DFT results

Crystal, Symmetry, Method, Volume of the unit cell [Å³], Number of atoms in the cell, Volume per atom [Å³]
Sn5Si3, P-43m, GFN1-xTB (tight binding), 231.5, 8, 28.94
AsBiK₂Li₄, Pmm2, PBEsol, 204.9, 8, 25.61